Simulation summary

Calculations on AgTlSnClF5 (P1) with PBEsol yield a volume of the unit cell (Z = 1) of 184.6 Å³.